According to DFT (r2SCAN), lutetium neptunium oxide (LuNpO4) [P4/mmm] has a formation energy of -3.58 eV/atom.
According to r2SCAN+rVV10, Bi4Te4SeS [P2/m] has a formation energy of -0.35 eV/atom.
According to DFT (r2SCAN), the Cu-Au-Al compound CuAuAl2 [Pmm2] has a formation energy of -0.24 eV/atom.
According to DFT (r2SCAN), tantalum niobium oxide (TaNbO4) [R3m] (remark: doubtful: it includes the strain energy of another functional's geometry) has a formation energy of -2.44 eV/atom.
At the DFT (r2SCAN) level, DyAl [Pbcm] shows a formation energy of -0.49 eV/atom.
According to DFT (PBEsol), the La-Tl-Sn compound La3Tl4Sn2 [C2/m] has a formation energy of -0.52 eV/atom.
According to LAK, C15 Rh2Lu has a formation energy of -0.73 eV/atom.
At the DFT (r2SCAN) level, Sc2Sn [P63/mmc] shows a formation energy of -0.64 eV/atom.